First-principles data

According to DFT-PBEsol, Fe5SiAs [P4/mmm] (-1% biaxial strain in the (001) plane) has a unit-cell edge length a of 3.667 Å, a c-axis length of 6.175 Å, a ρ_calc of 7.645 g cm⁻³, a ⟨dNN⟩ of 2.383 Å, a minimum first-shell distance around Si of 2.429 Å and a maximum first-shell bond length around silicon of 2.593 Å.
At the hybrid DFT (HSE06) level, a scandium-on-tantalum substitution (ScTa) in amorphous Ta0.2857O0.7143 (remark: this method failed its lab check; a learned potential made the glass) shows a σ[ε(0/-1)] over sites, level referenced to the VBM of 0.44 eV, a σ[ε(-1/-2)] over sites, level referenced to the VBM of 0.09 eV and a σ[ε(0/-2)] over sites, level referenced to the VBM of 0.26 eV.
At the DFT (r2SCAN) level, Sc3RhO (scandium rhodium oxide) [Cmcm] shows a width of the photon-energy range with hyperbolic dispersion of 0.00 eV and an average imaginary part of the interband relative permittivity (800–2500 nm) of 30.
According to DFT (r2SCAN), ScNbGe [P4/nmm] has a magnetic moment of 0.21 Bohr magnetons per atom.
According to isotropic Eliashberg theory in r2SCAN, GeSc2Se [R-3m] has an isotropic Eliashberg Tc (r2SCAN, SOC-corrected where applicable) of 0.0 K.
According to DFT (r2SCAN), C8H20BNaO4 [P21212] (remark: signs depend on the cell's orientation) has a NLO coefficient d14 of -0.26 pm/V.
At the DFT (r2SCAN) level, AsCu2Se3 [Fdd2] shows a Cu-3d N(EF) per eV per Cu atom of 0.51, an As-4s N(EF) per eV per As atom of 0.15, an As-4p N(EF) per eV per As atom of 0.18 and a Se-4p N(EF) per eV per Se atom of 0.73.
According to DFT (r2SCAN), GdO2SeTb [P3m1] (remark: 4f levels left out) has a convex hull distance ΔE_hull of 1 meV per atom, a ρ_calc of 7.98 g cm⁻³ and a net moment μ_net not counting the terbium 4f electrons of 0.00 μB per formula unit.